## FeZnRb6O5 (Cm)
r2SCAN+U results
zz component of the Zn electric-field-gradient tensor in its principal axis system: 20.3 ×10²¹ V/m²
asymmetry parameter of the electric field gradient at Zn: 0.21
modulus of the zinc nuclear quadrupole coupling e²Qq/h: 60.0 MHz
Zn NQR frequency ν_NQR (highest line): 17.8 MHz
zz component of the Fe electric-field-gradient tensor in its principal axis system: 7.49 ×10²¹ V/m²
asymmetry parameter of the electric field gradient at Fe: 0.43

## Ni4Zr3Ge4 (Immm)
r2SCAN+SOC results
remark: The undoped crystal's own electrons and holes change the coefficient by 10 μV/K or more up to 10²⁰ per cm³ at 300 K, up to 10²¹ at 600 K and up to 10²¹ at 900 K, and the second set's often at heavier doping and lower temperature too. Those values hang on the overlap, and on giving electrons and holes the same relaxation time. HSE06 gives these bands no gap
ratio of c-axis electrical conductivity to relaxation time at 300 K without doping: 20 ×10¹⁸ per Ω m s
ratio of c-axis electrical conductivity to relaxation time at 600 K without doping: 25 ×10¹⁸ per Ω m s
ratio of c-axis electrical conductivity to relaxation time at 900 K without doping: 32 ×10¹⁸ per Ω m s

## C9H6DyN3O7 (P-1)
r2SCAN+rVV10 results
distance between the nearest dysprosium and oxygen atoms: 2.30 angstrom

## ordered Ta0.75Nb0.25Co2 (P-4m2)
r²SCAN results
cell length a: 4.779 angstrom
cell length c: 6.762 angstrom

## lithium orthotitanate (Cmcm), negative charge carriers (e⁻)
r2SCAN+SOC results
remark: The electrons are so heavy that they may hop rather than move in bands, which the calculation assumes
maximum power factor divided by relaxation time at 300 K: 8.8 ×10¹⁰ W/(m K² s)
maximum power factor divided by relaxation time at 600 K: 9.8 ×10¹⁰ W/(m K² s)
maximum power factor divided by relaxation time at 900 K: 8.6 ×10¹⁰ W/(m K² s)

## Bi2FeTb6 (P-62m), (10-10) facet, top layer Tb, then Bi and Tb
r2SCAN+rVV10 results
shift of the outer Tb atoms toward the vacuum, relative to the slab midplane: -0.20 angstrom

## Zn2Pt3Li4 (Cccm), (0 1 0) facet
r2SCAN+rVV10 results
workfunction: 3.61 eV

## SrBaSi (Pnma)
r²SCAN results
mean atoms-in-molecules (AIM) basin volume for Ba: 31.8 Å3
mean atoms-in-molecules (AIM) basin volume for Sr: 24.7 Å3
mean atoms-in-molecules (AIM) basin volume for Si: 52.5 Å3

## Ga8ZnY2 (P4/mmm)
r²SCAN results
volume per atom: 19.0 Å^3/atom

## Mn2GaGe (I4mm), (100) surface, 4.1 Å film
PBEsol results
remark: doubtful
average distance from each atom to its closest neighbor: 2.501 angstrom
slab thickness d between the centres of the outermost atoms: 3.970 angstrom
minimum atomic pair distance r_min: 2.387 angstrom

## HoCuP2 (P4/nmm)
r²SCAN results
partial DOS of Ho 5d states at EF per eV and Ho atom: 0.14
partial DOS of Cu 3d states at EF per eV and Cu atom: 0.11
partial DOS of P 3p states at EF per eV and P atom: 0.25

## tellurium(IV) oxide (C2/c), at a temperature of 300 K
r2SCAN+rVV10 results
frequency below which phonons contribute 50% of κL in 100 nm grains: 66 cm⁻¹
frequency below which phonons contribute 90% of κL in 100 nm grains: 332 cm⁻¹